Calculated properties

Compound; Symmetry; Case; Method; Remark; Result; experimental value
monoclinic RuCs2I2F4; C2/m, monoclinic; -; r²SCAN+rVV10; -; volume 27.6 Å³ per atom; -
monoclinic Al5GaP5As; Cm, monoclinic; (001) plane strained biaxially by +1%; r2SCAN; -; "lowest optical phonon at the zone centre (negative if imaginary) 89.84 cm⁻¹; mean electronic relative permittivity 7.852; long-wavelength refractive index (mean over directions) 2.802"; -
orthorhombic NiFe4; Fmmm, orthorhombic; -; r2SCAN; -; bulk modulus 181 GPa; Fe0.8Ni0.2 (alloy, ε (hcp), P63/mmc): bulk modulus = 171.8 GPa (high-pressure phase, extrapolated to zero pressure, diamond-anvil XRD)
cubic Hg4SiTe6; P2_13, cubic; -; r²SCAN+rVV10; -; "density 7.27 g/cm³; energy above competing phases 77 meV/atom; cohesive energy 2.15 eV/atom"; -
trigonal Nb2ZrSi2C5; P3m1, trigonal; -; r2SCAN; -; lowest optical phonon at the zone centre (negative if imaginary) 40.55 cm⁻¹; -
Tl2ZrSi3O9; P63/m; -; r2SCAN; -; "electrons per atom (filled shells, Tl 6s) 1.9; band centre from the valence band top (filled shells, Tl 6s) -2.64 eV; electrons per atom (filled shells, Tl 6p) 0.5; band centre from the valence band top (filled shells, Tl 6p) -2.79 eV; electrons per atom (filled shells, Zr 4d) 1.7; band centre from the valence band top (filled shells, Zr 4d) -3.49 eV"; -
Al0.2857Mg0.1429O0.5714 glass; -; Na interstitial, arithmetic mean over sites; r2SCAN; "the same calculation in HSE06 failed its lab check; a learned potential made the glass"; transition level above valence band (+1/0) 4.19 eV; -
Si(110) covered by TiB2; -; -; r2SCAN; -; interface energy 1.91 J/m²; -
CaMnNb2N4; Cmcm; -; r2SCAN; -; "elastic constant (C11) 356 GPa; elastic constant (C12) 135 GPa; elastic constant (C13) 98.2 GPa; elastic constant (C22) 392 GPa; elastic constant (C23) 114 GPa; elastic constant (C33) 338 GPa"; -
triclinic C12H22N10O8; P-1, triclinic; -; r²SCAN+rVV10; -; mean electron mass 2.30 electron masses; -
fairfieldite (Ca2Mn(PO4)2·2H2O); -; -; r²SCAN+U; without LO-TO splitting; top optical phonon 3244 cm⁻¹; -
Tl2CuCdCl5; Cmc21; -; r²SCAN+rVV10; -; "mean Bader charge (Tl) 0.75 e; mean Bader charge (Cu) 0.63 e; mean Bader charge (Cd) 1.22 e; mean Bader charge (Cl) -0.67 e"; -